We ran r2SCAN+rVV10 on the neutral Te vacancy (V$_{Te}$) (site 3 of 6) in WMo$_3$S$_2$Te$_6$ in Cm (24-atom simulation cell) and found that its mean outward shift of the defect site's first shell of neighbours is -0.067 Å and its largest shift of a host atom is 0.081 Å.